Simulation summary

Formula & Space group & Functional & N(E$_F$) including spin-orbit coupling [per eV per atom] \\
\hline
IrIn$_{10}$S$_{10}$ & #55 & r2SCAN+rVV10 & 0.05 \\